According to GGA-PBEsol, ZrGa [Cmcm] has a volume of the conventional unit cell of 150.1 Å³ and a number of formula units Z of 4.
According to rev-vdW-DF2, LiAlP$_2$Se$_6$ [P312] has a volume of the conventional unit cell (Z = 1) of 231.8 Å³.
At the GGA-PBEsol level, Ca$_2$Rh [I4/mcm] shows a volume of the conventional unit cell of 296.6 Å³ and a number of formula units Z of 4.
At the r2SCAN meta-GGA level, Ti$_2$WRh [P4/mmm] shows a volume of the conventional unit cell (Z = 1) of 61.01 Å³.